{"compound": "Ni(111) deposited on MgWO4(−111)", "method": "r2SCAN+rVV10", "spacing [Å]": 1.60}
{"compound": "W(110) deposited on Pt-terminated PtCoO2(0001)", "method": "r2SCAN+rVV10", "spacing [Å]": 2.21}
{"compound": "Hf(0001) deposited on Ni2Si(101)", "method": "r2SCAN+rVV10", "spacing [Å]": 1.86}
{"compound": "Fe(110) on N-ended Ta2N(11−21) (ε-Fe2N structure)", "method": "r2SCAN+rVV10", "spacing [Å]": 1.34}
{"compound": "Co(0001) on ThO2(111) (fluorite structure)", "method": "r2SCAN+rVV10", "spacing [Å]": 1.80}
{"compound": "Cu3Au(111) deposited on SrF2(111)", "method": "r2SCAN+rVV10", "spacing [Å]": 2.37}